PtCaSbO6 (space group P-31c) by r2SCAN → Curie point 166 K, T_ord (mean field) 229 K, Θ_CW 229 K, energy width of the spin-wave spectrum 178 meV
Mn4MgO4F6 (space group P1) by r2SCAN+U → Curie point 69 K, T_ord (mean field) 170 K, Θ_CW -73 K
BaCoZnGa2 (space group P4/mmm) by r2SCAN → Curie point 190 K, T_ord (mean field) 239 K, Θ_CW 239 K, energy width of the spin-wave spectrum 196 meV
NiCo3Ti2 (space group R-3m) by r2SCAN → Curie point 928 K, T_ord (mean field) 1360 K, Θ_CW 1360 K, energy width of the spin-wave spectrum 1160 meV
Sc5Al3 (space group C2/m) by r2SCAN → Curie point 1.9 K, T_ord (mean field) 2.6 K, Θ_CW 2.6 K, energy width of the spin-wave spectrum 26 meV
Mo3NaCs2F12 (space group R-3m) by r2SCAN+U → Curie point 3.4 K, T_ord (mean field) 6.3 K, Θ_CW 6.3 K, energy width of the spin-wave spectrum 1.6 meV, spin wave stiffness parameter D_sw 2.0 meV Å², A_ex 0.02 pJ/m
MoHf2O6 (space group P-1) by r2SCAN+U → Curie point 26 K, T_ord (mean field) 187 K, Θ_CW 187 K, energy width of the spin-wave spectrum 100 meV